First-principles data

Formula & Symmetry & Theory & Dimensionless magnetic hardness (κ) & Theoretical (BH)_max [kJ/m³] & Spin magnetization [T] \\
\hline
Ni9CuGe2 & P4/mmm & r2SCAN with spin–orbit coupling & 1.74 & 14 & 0.27 \\